First-principles data

According to PBEsol, GeC (R-3m) (+2.4% uniaxial strain along [0001]) has a bulk elastic modulus of 146 GPa.

At the PBE level, NbSeCl (R3m) shows an E_f of -1.12 eV atom⁻¹.